DFT results

HSE06+SOC predicts that Bi$_{2}$OSe$_{2}$ [P4/nmm] has an effective mass of electrons of 0.13 m0.
r2SCAN+rVV10 predicts that C$_{6}$H$_{6}$ClN [P2$_{1}$/c] has an effective mass of electrons of 7.40 m0.
GGA-PBEsol gives Sc$_{2}$GeSe$_{4}$ [P1] (61% unlike-species pairs, P1 ordering) an effective mass of electrons of 0.74 m0.
AK13 gives Bi$_{2}$Sb$_{2}$Se$_{3}$Te$_{3}$ [R-3m] (20% unlike-species pairs, R-3m ordering) an effective mass of electrons of 0.33 m0.
rev-vdW-DF2 gives HfZr$_{3}$S$_{4}$Se$_{4}$ [P3m1] an effective mass of electrons of 0.53 m0.
TASK predicts that a free-standing 2D crystal of VTe$_{2}$H [R3m] (2 layers thick) has an effective mass of electrons of 0.58 m0.
GLLB-SC predicts that Zn$_{3}$SeTe$_{2}$ [C222] ((001)-plane biaxial strain: +1.5%) has an effective mass of electrons of 0.05 m0.
DFT-LDA gives K$_{2}$CaCl$_{4}$ [I4/mmm] an effective mass of electrons of 0.43 m0.